[MS-PBEl] Al2InBSb4 (P-4m2, #115) (remark: doubtful: the gap is so narrow that the bands may be crossed or inverted): calculated smallest direct gap = 0.063 eV
[DFT-HSE06] MgBeSi2As4 (I-42m, #121), lattice fixed to that of BeMgGe2As4: calculated smallest direct gap = 0.991 eV
[OFR2] Sn3P4 (P-43m, #215): calculated smallest direct gap = 1.002 eV
[GW (G0W0 from r2SCAN)] AgInSSe (I212121): calculated smallest direct gap = 1.052 eV
[B3LYP] GaBr2I (C2/m, #12), pressurized to 2 GPa: calculated smallest direct gap = 4.065 eV
[optB88-vdW] C12H4P2Se2 (P-1), at 2 GPa: calculated smallest direct gap = 0.586 eV
[DFT (LDA)] Al2BAs3 (P3m1): calculated smallest direct gap = 0.493 eV